Computed values

| Crystal | Space group | Method | Remark | Result |
|---|---|---|---|---|
| Heusler ScNi₂Al | - | DFT-r2SCAN | - | cell volume (16 atoms) 216.8 Å³; volume per atom 13.55 Å³ |
| MnFe₈Pt₃ | P2/m, No. 10 | DFT-PBEsol | not the ground state | unit cell volume (12 atoms) 149.4 Å³ |
| Ge4RuP4 | P1 | PET-OMat-S (machine-learned potential) | - | unit cell volume (Z = 1) 167.2 Å³ |
| SrNd₂O₄ | Pnma, No. 62 | DFT-r2SCAN | - | unit-cell volume (Z = 4) 445.8 Å³ |